LaSnOSe2 (space group P4/nmm, tetragonal) | r2SCAN+rVV10 | field gradient Vzz (O): 1.24 ×10²¹ V/m² | field gradient's asymmetry (O): 0.00 | quadrupole coupling size (O): 0.765 MHz | highest NQR line (O): 0.230 MHz
BaCuCo2F8 (space group P-1) | r2SCAN+U | net magnetic moment: 0.0 μB per atom
Ti2WCu (space group P4/mmm, tetragonal) | DFT-HSE06 | density of states within about 0.2 eV of the Fermi level: 0.694 states/eV per atom | mean Fermi velocity: 4.651 10⁵ m/s
MnIn2SnI6 (space group R3, rhombohedral) | r2SCAN+U+rVV10 | sizes of spin moments (with spin-orbit coupling, Mn): 4.59 μB
Sb2CNH3F14 (space group P2_1/m, monoclinic) | DFT-HSE06 | calculated least direct gap: 7.26 eV | calculated band gap with spin-orbit coupling: 7.23 eV | calculated least direct gap with spin-orbit coupling: 7.26 eV
roquesite (CuInS2), mobile electrons | r2SCAN+SOC (remark: The undoped crystal's own electrons and holes change the coefficient by 10 μV/K or more up to 10¹⁸ per cm³ at 600 K and up to 10¹⁹ at 900 K, and the second set's often at heavier doping and lower temperature too. Those values hang on the gap, and on giving electrons and holes the same relaxation time. r2SCAN usually makes a gap too narrow. HSE06 gives these bands a gap of 1.19 eV) | highest power factor over relaxation time (300 K): 1.1 ×10¹⁰ W/(m K² s) | highest power factor over relaxation time (600 K): 3.0 ×10¹⁰ W/(m K² s) | highest power factor over relaxation time (900 K): 5.8 ×10¹⁰ W/(m K² s)
Ni8P2S (space group C2/m, monoclinic) | DFT-r2SCAN | colour CIELAB (L*): 79 | colour CIELAB (a*): 0.00 | colour CIELAB (b*): 7 | colour CIELAB (C*): 7
Rb3AlGa2Bi3H3 (space group R3) | DFT-HSE06 | calculated band gap: 0.6 eV